HfTaC<sub>2</sub> (P4/mmm), 1/1 SL | GGA-PBEsol | volume 12 Å³ per atom
Ti<sub>2</sub>PtAl (P3m1) | GGA-PBEsol (remark: without LO-TO splitting) | highest zone-center phonon 335 cm⁻¹
BaHf<sub>2</sub>Se<sub>4</sub> (P2/m) | r2SCAN+rVV10 | least plasma energy over polarisations 1.49 eV | share of sunlight that a flat surface absorbs 62 % | plasmonic quality −ε1/ε2 at 633 nm 0.00 | reflectance at 633 nm 15 % | transmittance of daylight through a film 200 nm thick 3 % | contrast of the reflectance between polarisations at 633 nm 19 points
Cd<sub>2</sub>Zn<sub>3</sub>Se<sub>4</sub>Te (Imm2) | PET-MAD-S 1.6 (machine-learned potential) | shear modulus (Hill average) 21.87 GPa | Young's modulus (Hill average) 57.53 GPa | Poisson's ratio (Hill average) 0.315 | longitudinal speed of sound in a polycrystal 3.846 km/s | transverse speed of sound in a polycrystal 1.997 km/s | elastic Debye temperature 224.1 K
PtCdPb (Pnma) | r²SCAN | volume 22 Å³ per atom
RbCdScTe<sub>3</sub> (Cmcm) | r²SCAN | magnetic moment 0.0 μB per atom
LiCr<sub>3</sub>O<sub>8</sub> (Pnnm) | r²SCAN (remark: not the ground state; doubtful) | hole mass (harmonic mean over directions) 2.289 m_e
Pt/Rh(111) at 150 °C with an interlayer of Pd and −2% strain on the slab | PBE | d-band centre -2.51 eV | lowest exchange energy with the second layer 0.09 eV | M-CO stretch of atop CO 484 cm⁻¹ | desorption temperature 409 K | CO coverage 0.25 ML